First-principles data

r2SCAN predicts that strontium zinc neptunium oxide (Sr2ZnNpO6) in C2/m has a total magnetic moment per atom of 0.00 μ_B/atom.